Formula  Symmetry  Case  Theory  Remark  Result  experiment
Sc5Hf2Cd2B12  P-3m1  -  r2SCAN  -  D_calc 6.34 g/cm^3; E_hull (compound itself excluded from the hull) 23 meV/atom; atomisation energy per atom 6.05 eV atom⁻¹; DOS(EF) 0.32 per eV per atom  -
Sc6SnS4  Cmcm  -  r2SCAN  -  C44 39.8 GPa; C55 49.4 GPa; C66 77.3 GPa  -
Ag2AuGeTe4  I-42m  -  r2SCAN+rVV10  -  plasma frequency 2.86 eV; root-mean-square Fermi velocity 4.48 ×10⁵ m/s; ρλ 29.0 ×10⁻¹⁶ Ω m²; smallest principal plasma frequency 2.76 eV; maximum plasma frequency 2.90 eV; product of resistivity and electron mean free path along the most favourable axis 27.5 ×10⁻¹⁶ Ω m²  -
Cs3Ti2Cl9  P63/mmc  -  r2SCAN+U+rVV10  -  magnetic moment per atom 0.00 Bohr magnetons per atom  -
GaAs(001)–K interface  -  -  r2SCAN  -  interfacial energy γ -0.234 J/m²  -
A15 Ta3Au  -  uniaxial [001] strain of -0.5%  HSE12s  -  theoretical energy band gap 0.00 eV  unstrained Ta3Au (A15, Pm-3n): band gap = 0 eV (a metal, no gap)
amorphous boron-hydrogen (68 at.% B and 32 at.% H, 1.469 g/cm3)  -  -  r2SCAN+rVV10  a learned potential made the glass  constant-volume specific heat (harmonic approximation, 500 K) 2.10 J/(g K); constant-volume specific heat (harmonic approximation, 600 K) 2.32 J/(g K)  -
In4N3As  P3m1  (11-20) surface, 5.5 Å film  N12  -  conduction band minimum below the vacuum level 4.39 eV  -
Ba3Sn2MoO9  C2/m  -  r2SCAN+U  -  Neel temperature 8.4 K; mean-field ordering temperature 21 K; Curie–Weiss temperature -23 K; total magnon bandwidth W_mag 5.7 meV; maximum spin-wave velocity 4.4 km/s  -
BaTi2TeO8  C2/m  -  r2SCAN shifted to the HSE06 gap  -  photon energy at which the direct absorption coefficient reaches 1 μm⁻¹ 5.16 eV; theoretical excess of the optical onset over the energy gap 0.23 eV; photon energy at which the direct absorption coefficient reaches 10 μm⁻¹ 6.09 eV; linear absorption coefficient (direct transitions, 589 nm) 0.00 per μm; ideal solar conversion efficiency of a 0.5 micron thick PV cell without phonon-assisted absorption 0.0 %  -
Ag3TeS  R-3  -  r2SCAN  -  unscreened Drude plasma frequency ħω_p 1.85 eV; minimum Drude plasma frequency over polarization directions 1.67 eV; ħω of the lowest plasmon 12.66 eV; total solar absorptance of an opaque surface 63 %; luminous transmittance T_lum for a 10 nm thin film 48 %; spectral width of the hyperbolic regime 0.00 eV  -
SnGe2SeTe2  Immm  -  PBEsol  -  heat of formation -0.19 eV atom⁻¹  -